Simulation summary

1. CuSnBi2 in No. 122: PET-OMAD-S (machine-learned potential) unit cell volume (16 atoms) 509.7 Å³, volume per atom 31.86 Å³
2. Ba6PdAg in No. 163: r2SCAN meta-GGA unit cell volume 857.4 Å³, number of formula units Z 2
3. Nb9Cu in No. 166: r2SCAN meta-GGA unit cell volume (hexagonal axes, 30 atoms) 524.1 Å³
4. Fe4Pt9Au3 in No. 123: r2SCAN meta-GGA unit cell volume 483.2 Å³, number of formula units Z 2, volume per atom 15.10 Å³
5. GaAl2Sb2As in P3m1: GGA-PBE unit cell volume 167.3 Å³, number of formula units Z 1
6. YMnGe in No. 129: GGA-PBEsol unit cell volume (Z = 2) 109.8 Å³, volume per atom 18.29 Å³
7. Ca2ZrPbO6 in Fm-3m: MACE-MPA-0 (machine-learned potential) unit cell volume 596.1 Å³, number of atoms in the cell 40, volume per atom 14.90 Å³
8. Ti2TaV3C4 in C2: GGA-PBEsol (remark: doubtful: it relaxed to a cell whose proportions differ from the given one's by over 8%) unit cell volume 225.6 Å³, number of formula units Z 2, volume per atom 11.28 Å³
9. cubic NiO: r2SCANh unit cell volume (8 atoms) 72.08 Å³
10. S in No. 12: DFT-LDA unit cell volume 98.31 Å³, number of atoms in the cell 6, volume per atom 16.38 Å³
11. orthorhombic SnSe in No. 62: vdW-DF-cx unit cell volume 209.7 Å³, number of formula units Z 4
12. Hf2Zr4B3C in No. 5: PET-OMAD-S (machine-learned potential) unit cell volume (20 atoms) 325.9 Å³, volume per atom 16.30 Å³
13. Sc2Cr3O12 in No. 155: r2SCAN+U unit cell volume (hexagonal axes) 875.7 Å³, number of atoms in the cell 51
14. Ir2PdZn4 in No. 139: r2SCAN+SOC unit cell volume 210.2 Å³, number of formula units Z 2, volume per atom 15.01 Å³
15. Sc2ZnIn in No. 225: HSE06 hybrid DFT unit cell volume 330.8 Å³, number of formula units Z 4, volume per atom 20.67 Å³
16. zero-dimensional perovskite Cs4SnBr6: r2SCAN meta-GGA unit cell volume (hexagonal axes, 66 atoms) 2862 Å³